First-principles data

Task: estimate the r²SCAN+SOC result for Al₃Ga₃Ir₂Rh₄ (Pmmm, No. 47) (2 + 2 superlattice) (remark: doubtful: it includes the strain energy of another functional's geometry).
Answer: E_f -0.86 eV per atom

Task: estimate the r²SCAN result for chalcopyrite-type CuN₂P.
Answer: E_f -0.27 eV per atom

Task: estimate the r²SCAN result for Mg₃Pd₁₂W (P4/mmm, No. 123).
Answer: W 5d electron count per atom (filled states) 4.7, DOS-weighted average of E − E_F over occupied W 5d states -3.53 eV, Pd 4d electron count per atom (filled states) 9.4 and DOS-weighted average of E − E_F over occupied Pd 4d states -2.80 eV

Task: estimate the r²SCAN + spin-orbit coupling result for free holes in B₁₃C₂Li (Imma, No. 74).
Answer: maximum power factor divided by relaxation time at room temperature 9.8 ×10¹⁰ W/(m K² s), maximum power factor divided by relaxation time at 600 K 33 ×10¹⁰ W/(m K² s) and maximum power factor divided by relaxation time at 900 K 57 ×10¹⁰ W/(m K² s)

Q: What does r²SCAN+rVV10 give for GdLiTe₂ (R3̄m, No. 166)?
A: The largest sphere-integrated spin magnetic moment is 7.03 Bohr magnetons.

Q: What does r²SCAN give for Ni₃Si₂ (Pnma, No. 62)?
A: The lightness (L*) is 78, the CIE 1976 a* coordinate is 0.00, the CIE b* is 14 and the CIELAB chroma C* is 14.

Q: What does r²SCAN+U give for nickel(II) nitrate (Ni(NO₃)₂) (R3̄, No. 148)?
A: The net spin moment is 0.22 Bohr magnetons per atom.

Task: estimate the r²SCAN + spin-orbit coupling result for Co₄Ga₄Y₃ (I4̄3m, No. 217).
Answer: μ_orb of Co (spins ∥ [1 0 1̄]) 0.060 Bohr magnetons and μ_orb of Co (spins ∥ [101]) 0.061 Bohr magnetons

Q: What does LDA give for ClFHNa (Pmn2₁, No. 31)?
A: The mixing energy relative to NaHF₂ and NaHCl₂ in the Pnnm structure is 21.53 meV per atom.

Task: estimate the r²SCAN result for Bi₂CuO₇S (C2/c, No. 15).
Answer: rigidity modulus 23.4 GPa, modulus of elasticity 62.3 GPa, Poisson's ratio σ 0.33, crystal density 6.91 g cm⁻³, hydrostatic bulk modulus 58.3 GPa and elastic anisotropy index Aᵁ 2.7

Task: estimate the r²SCAN result for the (111̄) face of Cs₁₂F₂₈Ir₃Rh (Immm, No. 71).
Answer: surface energy per unit area 0.16 J/m2

Q: What does r²SCAN give for AlNi₅Sc₄ (P4/mmm, No. 123)?
A: The spectral extent of optical hyperbolicity is 0.00 eV and the mean imaginary part of the interband dielectric function from 800 to 2500 nm is 18.